Computed values

amorphous Si3N4, Au on Si's site, mean over sites; HSE06 hybrid DFT (remark: this method failed its lab check in oxides; a learned potential made the glass); effective correlation energy U (charge -2) 0.34 eV
amorphous HfAl2O5, Cl on O's site, mean over sites; HSE06 hybrid DFT (remark: this method failed its lab check; a learned potential made the glass; only 2 of 6 sites gave a value); effective correlation energy U (charge 0) -0.21 eV